Calculated properties

Task: estimate the r2SCAN result for Mg7Sn5 (#12).
Answer: interband imaginary permittivity ε″ at 3 eV 20 and interband imaginary permittivity ε″ at 5 eV 3.7

Task: estimate the r2SCAN result for TaCoRh2 (#123).
Answer: interband imaginary permittivity ε″ at 0.5 eV 26, interband imaginary permittivity ε″ at 0.75 eV 25, interband imaginary permittivity ε″ at 1 eV 15, interband imaginary permittivity ε″ at 1.25 eV 20, interband imaginary permittivity ε″ at 1.5 eV 27 and interband imaginary permittivity ε″ at 2 eV 39

Q: What does r2SCAN give for PdTi2S4 (#12)?
A: The interband imaginary permittivity ε″ at 3 eV is 9.3 and the interband imaginary permittivity ε″ at 5 eV is 7.1.

Q: What does r2SCAN give for SrMgSn3 (#119)?
A: The interband imaginary permittivity ε″ at 0.5 eV is 19, the interband imaginary permittivity ε″ at 0.75 eV is 31, the interband imaginary permittivity ε″ at 1 eV is 31, the interband imaginary permittivity ε″ at 1.25 eV is 29, the interband imaginary permittivity ε″ at 1.5 eV is 31 and the interband imaginary permittivity ε″ at 2 eV is 24.

Task: estimate the r2SCAN result for Ni3RhAs8 (P2/m).
Answer: interband imaginary permittivity ε″ at 0.5 eV 22, interband imaginary permittivity ε″ at 0.75 eV 29, interband imaginary permittivity ε″ at 1 eV 26, interband imaginary permittivity ε″ at 1.25 eV 25, interband imaginary permittivity ε″ at 1.5 eV 26 and interband imaginary permittivity ε″ at 2 eV 24

Task: estimate the r²SCAN+rVV10 result for BaPd2InSb (#129).
Answer: interband imaginary permittivity ε″ at 0.5 eV 62, interband imaginary permittivity ε″ at 0.75 eV 46, interband imaginary permittivity ε″ at 1 eV 39, interband imaginary permittivity ε″ at 1.25 eV 26, interband imaginary permittivity ε″ at 1.5 eV 21 and interband imaginary permittivity ε″ at 2 eV 11

Q: What does r2SCAN give for Ni2PtCu5 (#139)?
A: The interband imaginary permittivity ε″ at 3 eV is 11 and the interband imaginary permittivity ε″ at 5 eV is 5.4.

Q: What does r2SCAN give for Ga2Ti5N3 (#166)?
A: The interband imaginary permittivity ε″ at 0.5 eV is 60, the interband imaginary permittivity ε″ at 0.75 eV is 45, the interband imaginary permittivity ε″ at 1 eV is 36, the interband imaginary permittivity ε″ at 1.25 eV is 35, the interband imaginary permittivity ε″ at 1.5 eV is 32 and the interband imaginary permittivity ε″ at 2 eV is 22.